First-principles data

BaGa2Si2O8 (#15) by r2SCAN → electron mass (at 16° from [101]) 0.46 m_e, electron mass (at 9° from [10−1]) 0.47 m_e, electron mass (along b) 0.48 m_e
C10H8N14O10 (#2) by r2SCAN+rVV10 → electron mass (at 13° from b) 6.3 m_e, electron mass (at 15° from a) 18 m_e